Calculated properties

Formula	Space group	Functional	Remark	Result
AlMgSr2N3	P2_12_12_1	r2SCAN	-	M_tot 0.00 μB per formula unit
ZrMgCu2Sr2Se6	P2_1/c	r2SCAN	-	net magnetic moment 0.00 μB/formula unit
MnMgGe	P-62m	r2SCAN	-	M_tot 0.00 μB per formula unit
RhFeV2	Pmma	r2SCAN	-	total magnetic moment 0.00 μB/formula unit
Mn3Na5O8	P1	r2SCAN+U	-	net magnetic moment 0.00 μB per formula unit
CoFeVSi	F-43m	LDA	-	magnetic moment 1.85 μB per formula unit
CoV3Zn2O8	Cmc2_1	PBE+U	another spin order may be lower	magnetic moment 2.00 μB per formula unit
In2Bi4S9	P-3c1	r2SCAN+rVV10	-	total magnetic moment 0.00 μB/formula unit
Au2RuFeO8	I-4	LDA	another spin order may be lower	total magnetic moment per formula unit 0.98 μB
SnZnAg2Te2S2	Fmm2	HSEsol	-	net magnetic moment per f.u. 0.00 Bohr magnetons
plumbous iodide	Pmmn	rev-vdW-DF2	-	total magnetic moment 0.00 μB per formula unit
trivanadium tetrasulfide	C2/m	r2SCAN	-	net moment 0.00 μB/formula unit
MgAgF5	P2_1/m	r2SCAN	-	magnetic moment 0.00 μB/formula unit
Co5Ir4	I4/mmm	vdW-DF2	-	magnetic moment 2.47 μB/formula unit
LaGeTe	P4/nmm	PBE	-	total magnetic moment per formula unit 0.00 μB
ScY5	Cm	r2SCAN	-	total spin moment per formula unit 4.12 μB
cubic perovskite strontium cobaltate	Pm-3m	PBE	-	total magnetic moment 2.53 μB per formula unit
BeTl2Se4	I-42m	r2SCAN+rVV10	-	total spin moment 0.00 μB/formula unit
B2 common salt	-	PBE	-	total spin moment 0.00 μB/formula unit
SnMgLiNaSe4	P2_1	r2SCAN+rVV10	-	net magnetic moment per f.u. 0.00 Bohr magnetons
Zn2HgMgS4	I-4	r2SCANh	-	magnetic moment per formula unit 0.00 μB
siderite (iron(II) carbonate)	-	optB86b-vdW	in its own antiferromagnetic order	magnetic moment 0.00 μB/formula unit
PbGeTeS	R3m	PBE	-	magnetic moment 0.00 μB per formula unit
Fe2MgP2	I4/mmm	PBE	-	magnetic moment per formula unit 0.00 μB
chromium dichloride	Pnn2	PBE0	-	net magnetic moment per f.u. 0.00 Bohr magnetons
Zn15Th2Li2	R-3m	r2SCAN	-	net magnetic moment 0.00 μB per formula unit
Fe3Zr2Si	P6_3/mmc	r2SCAN	-	total magnetic moment 4.43 μB/formula unit
PtPo7O16	C2	r2SCAN	-	total magnetic moment 0.00 μB/formula unit
Pd5Sc4Sr	P4/mmm	r2SCAN	-	total spin moment 0.00 μB per formula unit
CdMnFr2BrCl5	Cm	PBEsol	another spin order may be lower	magnetic moment per formula unit 5.0 μB
EuKSiS4	P2_1	PBE	-	magnetic moment 6.00 μB/formula unit
HfMnCoPt	Pmmm	PBEsol+SOC	another spin order may be lower	net magnetic moment per f.u. 3.77 Bohr magnetons